DFT results

## hexagonal Li₅B₂H₂ in No. 187
r²SCAN results
net magnetisation per formula unit: 0.00 μB

## tetragonal Cd₁₆K₃ in No. 126
r²SCAN results
net magnetisation per formula unit: 0.00 μB

## monoclinic AuKS₂ in No. 15
HSEsol results
net magnetisation per formula unit: 0.00 μB

## triclinic SbIBr₂Cl₈ in No. 2
r2SCAN+D4 results
net magnetisation per formula unit: 0.00 μB